| formula | symmetry | method | result |
|---|---|---|---|
| Ti(TeO3)2 | P2_1/c, monoclinic | r2SCAN | vibrational Helmholtz free energy at 50 K 65 meV per atom; vibrational Helmholtz free energy at 100 K 62 meV per atom; vibrational Helmholtz free energy at 200 K 50 meV per atom; vibrational Helmholtz free energy at 298 K 31 meV per atom; vibrational Helmholtz free energy at 600 K -66 meV per atom; vibrational Helmholtz free energy at 1000 K -248 meV per atom |
| BaYPt2 | P4/mmm, tetragonal | r2SCAN | elastic tensor component C11 119 GPa; elastic tensor component C12 51.0 GPa; elastic tensor component C13 45.2 GPa; elastic tensor component C33 139 GPa; elastic tensor component C44 19.5 GPa; elastic tensor component C66 27.3 GPa |
| Sc3Ga4 | Immm, orthorhombic | PBEsol | mean atomic volume 18.2 Å3/atom |
| La2Rh4AuAs3 | P-4m2, tetragonal | r2SCAN | density of electronic states at εF 0.38 per eV per atom |
| Y4Pd | I-42d, tetragonal | r2SCAN | electric field gradient Vzz at Pd -21.4 ×10²¹ V/m²; ηQ(Pd) 0.00; Pd quadrupolar coupling magnitude 341 MHz; frequency of the uppermost Pd NQR line 102 MHz |
| Nb3WFe8 | P3m1, trigonal | r²SCAN+SOC | μ₀M_spin 1.35 T |
| Ag8Ge | I4/mmm | r2SCAN | mean atomic volume 17.3 Å3/atom |
| CsRb3Cu2O4 | Amm2, orthorhombic | SevenNet-l3i5 (machine-learned potential) | wavenumber of the lowest-lying optical phonon at the Brillouin zone centre (negative if imaginary) 47.78 1/cm |